First-principles data

AlFeMgO4 [No. 74]
functional: DFT-r2SCAN
remark: not the ground state
cell volume per atom: 9.9 Å³ per atom

K3Ca2UO6 [C2/m]
functional: r2SCAN+U
onset of opposite-spin states below the top of the valence band: 1.44 eV
opposite-spin conduction band edge above the CBM: 0.12 eV

Ca15Sb16Sr8Zn [No. 8]
functional: HSEsol
ρ_calc: 3.94 g/cm3
ΔE vs. competing phases: 18 meV atom⁻¹

Na2Ca3US6 [C2/m]
functional: DFT-r2SCAN
ΔE to next VB (same spin): 0.04 eV

F2OV [No. 1]
functional: r2SCAN+U
elastic constant C44: 58.3 GPa
elastic constant C55: 62.2 GPa
elastic constant C66: 60.2 GPa
elastic constant C14: -24.0 GPa
elastic constant C15: 0.9 GPa
elastic constant C16: -2.4 GPa

CrMn5O24P6 [No. 1]
functional: r2SCAN+U
onset of opposite-spin states below the top of the valence band: 0.23 eV
opposite-spin conduction band edge above the CBM: 0.25 eV

O6Pd2Zr [No. 162], -1% uniaxial strain along [1-100]
functional: PBEsol+DMFT
largest lasting magnetic moment of any d shell in the paramagnetic regime: 0.000 μ_B
maximum instantaneous local moment of a d shell: 1.099 μ_B

CoGaNi2 [No. 123], on the lattice of PtNi2Ga
functional: HSEsol
calculated band-gap energy: 0.00 eV

Fe3B7O13I [R3c]
functional: r2SCAN+U
Pugh's ductility index (B/G): 1.69
compressional wave velocity: 8.04 km/s
shear-wave speed c_s: 4.62 km/s
Debye-averaged speed of sound: 5.14 km/s
T_D: 719 K
amorphous limit of the lattice thermal conductivity: 2.1 W/m-K

BaInP [No. 156]
functional: r2SCAN+rVV10
E_above_hull: 126 meV atom⁻¹
energy of cohesion: 3.65 eV per atom
ρ_calc: 5.07 g/cm3

SeSi [No. 186], wavelength: 248
functional: DFT-HSE06
refractive index n at 248 nm from the HSE06 band structure: 3.43
double refraction at 248 nm calculated from HSE06 hybrid-functional bands: 1.028

Br4FeI3 [No. 44]
functional: r2SCAN+U+rVV10
electron mass parallel to the b-axis: 2.4 m_e
electron effective mass along c: 6.3 m_e
electron effective mass along [100]: 20 m_e

AgF5Pt [No. 15]
functional: DFT-r2SCAN
electron effective mass m*: 2.80 m_e

CClSb [No. 107], at 1.5 GPa
functional: PET-OMAD-S+D3(BJ) (machine-learned potential)
elastic stiffness c11: 14.60 GPa
elastic stiffness c12: 16.56 GPa
elastic stiffness c13: 5.29 GPa
elastic stiffness c33: 41.55 GPa
elastic stiffness c44: -9.39 GPa

FeGa2Ir4Zn [No. 123]
functional: DFT-r2SCAN
remark: metallic, and in good metals electrons carry most of the heat
Pugh's ductility index (B/G): 2.33
compressional wave velocity: 5.01 km/s
shear-wave speed c_s: 2.62 km/s
Debye-averaged speed of sound: 2.93 km/s
T_D: 365 K
amorphous limit of the lattice thermal conductivity: 1.0 W/m-K

Ba2O6Sc2Sr [No. 139]
functional: the study of doping limits (r2SCAN, against HSE06's band edges)
n-type Fermi-level limit below E_C: -0.02 eV
p-type pinning energy relative to the VBM: 0.29 eV

AlLaLi2O4 [No. 121]
functional: DFT-r2SCAN
electric field gradient V_zz at Li: 0.33 ×10²¹ V/m²
(V_xx − V_yy)/V_zz at the Li site: 0.00
size of the Li NMR quadrupolar coupling C_Q: 0.320 MHz
highest Li NQR frequency: 0.160 MHz
electric field gradient V_zz at La: 1.33 ×10²¹ V/m²
(V_xx − V_yy)/V_zz at the La site: 0.00

CoIn2NiSb2 [No. 160], +0.5% biaxial strain in the (10-10) plane
functional: DFT (LDA)
calculated band-gap energy: 0.00 eV

hörnesite (Mg3(AsO4)2·8H2O)
functional: r2SCAN+rVV10
E_above_hull: 0.0 meV atom⁻¹
energy of cohesion: 4.07 eV per atom
ρ_calc: 2.71 g/cm3
observed: density 2.6 g/cm³ (hoernesite)

LiN3Si2 [No. 36], Si-on-N antisite (Si(N)), site 4a at 0 0.23 0.57
functional: r2SCAN with HSE06 band edges
remark: further charges may be stable
number of unpaired electrons in the +3 charge state: 0.00
number of unpaired electrons in the +2 charge state: 1
number of unpaired electrons in the 0 charge state: 1
number of unpaired electrons in the -1 charge state: 0.00

F3Ga2O9P3 [No. 176]
functional: DFT-r2SCAN
electron effective mass m*: 0.56 m_e

ordered V2Ge0.5Si0.5N [No. 187]
functional: DFT-r2SCAN
colour parameter L*: 77
CIELAB red-green coordinate a*: 2
CIE b*: 6
CIELAB chroma C*: 6

GeKPrSe4 [No. 4]
functional: r2SCAN+rVV10
hole eff. mass (b direction): 0.27 m_e
hole mass 7° off the a-axis: 3.3 m_e
hole effective mass at 7 degrees from the direction perpendicular to the ab plane: 10 m_e

BInS2 [No. 166], at 300 K
functional: DFT-r2SCAN
lattice thermal conductivity along the a axis within a single 100 nm grain: 0.89 W/m-K
grain-interior phonon thermal conductivity parallel to b at 100 nm grain size: 0.89 W/m-K
lattice contribution to the thermal conductivity along c within one grain of size 100 nm: 0.22 W/m-K